{"compound": "monoclinic MoErO4Cl", "space_group": "C2/m", "system": "native oxygen interstitial (O_i)", "method": "r2SCAN with HSE06 band edges", "unpaired electrons (charge +2)": 0.00, "unpaired electrons (charge +1)": 1, "unpaired electrons (charge 0)": 0.00, "unpaired electrons (charge -1)": 1, "unpaired electrons (charge -2)": 0.00}
{"compound": "Y2PTe", "space_group": "R3m", "method": "DFT (LDA)", "density of states within about 0.4 eV of the Fermi level [states/eV per atom]": 0.436}